When Fe2Sc3F15 [P4/mmm] is calculated with r2SCAN+U, the net magnetic moment μ is 0.00 μB/atom.